Computed values

With r²SCAN+rVV10, we obtain for Tl2AgPSe4 (I-4) a heat of formation of -0.28 eV per atom.
With r2SCAN, we obtain for Y12Ni6Ga (Im-3) a heat of formation of -0.33 eV per atom.
Calculations on Cs3TaO4 (I-42m) with LDA yield a heat of formation of -2.58 eV per atom.
With r²SCAN+rVV10, we obtain for C24H30Cd2N2O10 (P-1) a heat of formation of -0.42 eV per atom.
With optB88-vdW, we obtain for Hf3PtSe7Te (P3m1) (remark: doubtful: it includes the strain energy of another functional's geometry) a heat of formation of -1.14 eV per atom.
With BEEF-vdW, we obtain for RhCo3Ag2 (Amm2) (remark: doubtful: it includes the strain energy of another functional's geometry) a heat of formation of 0.36 eV per atom.
With LAK, we obtain for Ba2SnO2Te2 (P2_1/m) a heat of formation of -1.89 eV per atom.
With r2SCAN, we obtain for Ho4PtAl (F-43m) a heat of formation of -0.72 eV per atom.
With r²SCAN+SOC, we obtain for TiNb2V2N5 (P3m1) a heat of formation of -1.34 eV per atom.
With r2SCAN, we obtain for La2CoCuZn (P21/m) a heat of formation of -0.11 eV per atom.
Calculations on La2W2O9 (P-1) with GAM (remark: doubtful: it includes the strain energy of another functional's geometry) yield a heat of formation of -2.39 eV per atom. When La2W2O9 (P-1) is measured, the formation enthalpy is -3707 kJ/mol.
With LAK, we obtain for TaPt6Pb (P4/mmm) (remark: doubtful: it includes the strain energy of another functional's geometry) a heat of formation of -0.37 eV per atom.